| formula | space group | method | remark | result |
|---|---|---|---|---|
| ZnMg₅O₆ | P6̄m2 | rigid-ion Morse (force field) | - | unit cell volume (12 atoms) 134.5 Å³ |
| In₆NP₄As | P3m1 | rSCAN | - | volume of the unit cell 291.7 Å³; number of atoms in the cell 12 |
| CuCrTe2 | Cm | MACE-MPA-0 (machine-learned potential) | not the ground state | conventional cell volume (Z = 2) 194.5 Å³ |
| Sn₂Ca₄Te₃Se₃ | C2/m | r2SCAN | - | unit cell volume 713.9 Å³; number of formula units Z 2; volume per atom 29.74 Å³ |
| As2Sb2S3Te3 | R-3m | HSE06+D3(BJ) | - | unit-cell volume (hexagonal axes) 718.2 Å³; number of formula units Z 3 |
| Mo₇Nb | P4/mmm | r2SCAN | - | unit cell volume 127.5 Å³; number of formula units Z 1; volume per atom 15.94 Å³ |
| ordered WNbSe₀.₅Te₃.₅ | Pm | rev-vdW-DF2 | - | unit-cell volume (12 atoms) 304.7 Å³ |
| CdHf | P4/nmm | LDA | - | unit cell volume (4 atoms) 78.92 Å³ |
| ZrTiCl4F2 | I4/mmm | SevenNet-l3i5 (machine-learned potential) | - | conventional cell volume 410.1 Å³; number of formula units Z 2 |
| Rh2SnPb3 | Fmm2 | CHGNet 0.3.0 (machine-learned potential) | - | unit cell volume 541.5 Å³; number of atoms in the cell 24; volume per atom 22.56 Å³ |
| CuFe₂Zr₂ | C2/c | PBEsol | - | cell volume 300.6 Å³; number of formula units Z 4; volume per atom 15.03 Å³ |
| Nb7B2 | P4/m | r2SCAN | - | cell volume 546.1 Å³; number of formula units Z 4; volume per atom 15.17 Å³ |